First-principles data

| Formula | Space group | Functional | Remark | Magnetic moment [μB per formula unit] |
|---|---|---|---|---|
| Cu2VN2Br | P-6m2 | DFT-PBEsol | another spin order may be lower | 0.59 |
| scheelite-type BaMoO4 | I41/a | B3LYP | - | 0.00 |